{"formula": "La2Ag3AuGa4", "sg": "#115", "xc": "DFT (r2SCAN)", "volume of the conventional unit cell (10 atoms) [Å³]": 210.8}
{"formula": "BaCd2P2", "sg": "P-3m1", "xc": "DFT (PBEsol)", "volume of the conventional unit cell [Å³]": 123.8, "number of atoms in the cell": 5, "volume per atom [Å³]": 24.76}
{"formula": "ordered Si0.5Ge0.5", "sg": "#91", "xc": "PET-OMAD-S (machine-learned potential)", "volume of the conventional unit cell [Å³]": 169.9, "number of atoms in the cell": 8, "volume per atom [Å³]": 21.24}
{"formula": "W2NbCN2", "sg": "#44", "xc": "DFT (PBEsol)", "volume of the conventional unit cell (Z = 4) [Å³]": 263.8}
{"formula": "P", "sg": "#136", "xc": "SCAN+rVV10", "volume of the conventional unit cell [Å³]": 74.54, "number of atoms in the cell": 4, "volume per atom [Å³]": 18.63}
{"formula": "Ba4Ta2O9", "sg": "P-6", "xc": "r2SCANh", "volume of the conventional unit cell (45 atoms) [Å³]": 779.4, "volume per atom [Å³]": 17.32}
{"formula": "ordered GaSe0.5S0.5", "sg": "#8", "xc": "r2SCAN+D3(BJ)", "volume of the conventional unit cell [Å³]": 737.3, "number of atoms in the cell": 32}
{"formula": "CdTi2Mo", "sg": "P4/mmm", "xc": "DFT-LDA", "volume of the conventional unit cell (Z = 1) [Å³]": 65.33, "volume per atom [Å³]": 16.33}
{"formula": "L12 SnPt3", "xc": "DFT (PBEsol)", "volume of the conventional unit cell [Å³]": 64.29, "number of formula units Z": 1}
{"formula": "RbMg4PAs2", "sg": "#123", "xc": "optPBE-vdW", "volume of the conventional unit cell (Z = 1) [Å³]": 205.8}
{"formula": "cubic K2LiAlH6", "xc": "TPSSh", "volume of the conventional unit cell (Z = 4) [Å³]": 460.8}
{"formula": "Ba2TlNbO6", "sg": "#87", "xc": "DFT (PBEsol)", "volume of the conventional unit cell [Å³]": 294.2, "number of atoms in the cell": 20}
{"formula": "InAl2As3", "sg": "#21", "xc": "DFT (PBEsol)", "volume of the conventional unit cell (24 atoms) [Å³]": 587.9}
{"formula": "ZnIn4As4S", "sg": "R3m", "xc": "PET-OMAD-S (machine-learned potential)", "volume of the conventional unit cell (hexagonal axes, Z = 3) [Å³]": 799.6, "volume per atom [Å³]": 26.65}
{"formula": "NaO3Cl", "sg": "#11", "xc": "PBEsol+D3", "volume of the conventional unit cell [Å³]": 131.5, "number of atoms in the cell": 10}
{"formula": "LaClAt2", "sg": "R3m", "xc": "r2SCAN+D3(BJ)", "volume of the conventional unit cell (hexagonal axes) [Å³]": 474.9, "number of formula units Z": 3}
{"formula": "MnFePtNi5", "sg": "#74", "xc": "MACE-MPA-0 (machine-learned potential)", "volume of the conventional unit cell [Å³]": 383.9, "number of formula units Z": 4}
{"formula": "PtSbSe", "sg": "#31", "xc": "BEEF-vdW", "volume of the conventional unit cell (6 atoms) [Å³]": 141.6, "volume per atom [Å³]": 23.60}
{"formula": "rocksalt DyAs", "xc": "DFT (r2SCAN)", "volume of the conventional unit cell (8 atoms) [Å³]": 195.4, "volume per atom [Å³]": 24.42}
{"formula": "Mg3InHf4Co6", "sg": "Pm", "xc": "PET-OMat-S (machine-learned potential)", "volume of the conventional unit cell (Z = 1) [Å³]": 229.6}
{"formula": "LiYF4", "sg": "I41/a", "xc": "MS2", "volume of the conventional unit cell [Å³]": 285.6, "number of formula units Z": 4}
{"formula": "NiCoO2", "sg": "#58", "xc": "r2SCAN+U", "volume of the conventional unit cell (8 atoms) [Å³]": 75.92, "volume per atom [Å³]": 9.490}
{"formula": "Hg7Se6Te", "sg": "#160", "xc": "DFT (r2SCAN)", "volume of the conventional unit cell (hexagonal axes) [Å³]": 1276, "number of formula units Z": 3}
{"formula": "ordered Cd0.25Mg0.25Hg0.5S0.25Te0.75", "sg": "#6", "xc": "PET-OMat-S (machine-learned potential)", "volume of the conventional unit cell (8 atoms) [Å³]": 266.7, "volume per atom [Å³]": 33.33}